Calculated properties

Formula; Space group; Method; Remark; Result
Rb₂SbCl₃F₂; P-1, triclinic; r2SCAN+rVV10; -; "⟨q_Bader⟩(Rb) 0.88 e; ⟨q_Bader⟩(Sb) 1.94 e; ⟨q_Bader⟩(Cl) -0.72 e; ⟨q_Bader⟩(F) -0.77 e"
HfN(100) [Fm-3m] deposited on CaZrO₃(001) [Pnma]; -; r2SCAN+rVV10 with HSE06 band edges; this method failed a lab check: a barrier's change between two metals on one substrate; "electron barrier height 1.29 eV; hole barrier height 4.34 eV"
InGa₆AlN₈; P3m1, trigonal; HSE06; -; "calculated largest energy gap near the Fermi level 2.091 eV; calculated occupied-unoccupied gap 2.091 eV"
Ni₅Sb; Cmmm, orthorhombic; r²SCAN; -; "Re ε_r at 633 nm wavelength -9.6; imaginary part of the relative permittivity at 633 nm 22"